First-principles data

[r2SCAN meta-GGA] CaMgGe2O6 in C2/c: Ge 4s electron count per atom (filled states) = 0.5, occupied Ge 4s band center relative to the valence band maximum = -7.26 eV, Ge 4p electron count per atom (filled states) = 1.0, occupied Ge 4p band center relative to the valence band maximum = -4.11 eV, O 2p electron count per atom (filled states) = 5.2, occupied O 2p band center relative to the valence band maximum = -2.41 eV
[r2SCAN+U] Mn7(HPO4)4(PO4)2 in P-1: O 2p electron count per atom (filled states) = 5.1, occupied O 2p band center relative to the valence band maximum = -4.54 eV